Calculated properties

ScNbAs in P4/nmm, Mo substituting for Nb, 1 in 8; HSE06; density of states within about 0.4 eV of the Fermi level: 0.408 states/eV per atom
MgZrGa6 intermetallic in C2/m, C2/m ordered phase; GAM; density of states within about 0.4 eV of the Fermi level: 0.376 states/eV per atom; energy relative to the P4/mmm order: 0.000 meV/atom
niobium selenide (Nb5Se4) in I4/m, substitutional molybdenum impurity at the niobium site (MoNb) (7-fold site), substituted fraction x = 1/15; LDA; density of states within about 0.4 eV of the Fermi level: 0.598 states/eV per atom
NbV5In2 intermetallic in I4/mmm; r²SCAN-L; density of states within about 0.4 eV of the Fermi level: 0.840 states/eV per atom; energy of mixing from Nb3In and V3In in the P4/mmm structure: 28.48 meV/atom
NiAs-type AlAs in P63/mmc, Zn substituting for Al, 1 in 18; r²SCAN; density of states within about 0.4 eV of the Fermi level: 0.231 states/eV per atom
Ta3Nb5 intermetallic in Im-3m; r²SCAN+SOC; density of states within about 0.4 eV of the Fermi level: 1.367 states/eV per atom
L12 PtFe3, substitutional tantalum impurity at the iron site (TaFe), substituted fraction x = 1/24; PBEsol; density of states within about 0.4 eV of the Fermi level: 1.212 states/eV per atom; spin polarisation near the Fermi level: -24.50 %; net spin moment of the cell: 58.83 μB; largest spin moment on one atom: 2.584 μB
MnPt2Ni5 intermetallic in Pmmm; PBEsol; density of states within about 0.4 eV of the Fermi level: 1.439 states/eV per atom; spin polarisation near the Fermi level: -18.40 %; largest spin moment on one atom: 3.182 μB